Calculated properties

cubic BaSnO3 (space group Pm-3m) | HSE06 | unit cell volume: 70.00 Å³ | number of formula units Z: 1
RbTbSe2 (space group R-3m) | r2SCAN0 | unit cell volume (hexagonal axes, 12 atoms): 368.8 Å³
Li3UNp2S6 (space group C2/m) | r²SCAN | unit cell volume: 520.6 Å³ | number of atoms in the cell: 24 | volume per atom: 21.69 Å³
In4Se3S (space group C2/m) | MACE-MPA-0+D3(BJ) (machine-learned potential) | unit cell volume: 946.1 Å³ | number of formula units Z: 4
MgSnAsP (space group Cc) | r²SCAN | unit cell volume: 420.6 Å³ | number of atoms in the cell: 16
TaWSiC3 (space group Cm) | BEEF-vdW | unit cell volume: 150.5 Å³ | number of formula units Z: 2 | volume per atom: 12.54 Å³
SrCuZn2Sn (space group Imm2) | r2SCAN+rVV10+SOC | unit cell volume: 206.2 Å³ | number of formula units Z: 2
Ta2WN3 (space group R32) | r²SCAN | unit cell volume (hexagonal axes): 191.0 Å³ | number of formula units Z: 3
V (space group Pm-3n) | PBEsol | unit cell volume (8 atoms): 105.7 Å³
NaGeSb (space group R3m) | LDA | unit cell volume (hexagonal axes, Z = 3): 239.7 Å³
Sn2Cd2Se3Te (space group C2/m) | SOGGA | unit cell volume: 400.5 Å³ | number of atoms in the cell: 16
Mn2Ni4CdGa (space group R-3m) | MACE-MPA-0 (machine-learned potential) | unit cell volume (hexagonal axes, Z = 3): 314.3 Å³ | volume per atom: 13.10 Å³